First-principles data

Formula, Symmetry, Theory, Remark, Magnetic moment [μB/formula unit]
RbSnBr3, No. 161, r2SCAN+rVV10, -, 0.00
TlBi, No. 221, r2SCAN, -, 0.00
rhombohedral BaTiO3, -, PBEsol, -, 0.00
BiPd3O6, Cmmm, r2SCAN, -, 0.00
BaCuN, No. 63, r2SCAN+rVV10, -, 0.00
Fe2CoPdN, No. 123, r2SCAN, -, 7.78
CaV4O8, Cm, r2SCAN+U, -, 0.00
Co4AgAl5, No. 123, HSE06, other calculations of this phase find no net moment, 3.19